{"formula": "Y5Sc4Rh4", "sg": "I4/m", "xc": "PET-MAD-S 1.6 (machine-learned potential)", "unit cell volume (Z = 2) [Å³]": 589.9}